| formula | theory | shortest distance across [Å] | interface dipole [eV] |
|---|---|---|---|
| P$\bar{3}$m1 Li$_{2}$CeP$_{2}$(0001)/P4$_{1}$2$_{1}$2 silica(001) | r²SCAN+rVV10 | 1.81 | -3.46 |
| Fm-3m Au(111) on C2/c SnNb2O6(100) | r²SCAN+rVV10 | 2.76 | 1.40 |
| Fm$\bar{3}$m iridium(110)/Pnma yttrium scandate (100) | r²SCAN+rVV10 | 2.01 | 1.11 |
| P4/mmm TaRu(101)/I4/mmm strontium orthotitanate (001) | r²SCAN+rVV10 | 1.91 | 3.59 |